First-principles data

* Co2 Pd1 Pt5 in I4/mmm: HSE06 (remark: another spin order may be lower) magnetic moment 7.03 μB/formula unit
* ErPtSb in F-43m: rVV10+U (remark: other calculations of this phase find no net moment) magnetic moment 3.00 μB/formula unit
* Ba16 Cu31 Li1 O32 in C2/m: HSE06 magnetic moment 0.00 μB/formula unit
* Co1 Ru1 Si1 in P4/nmm: PBEsol+SOC magnetic moment 0.49 μB/formula unit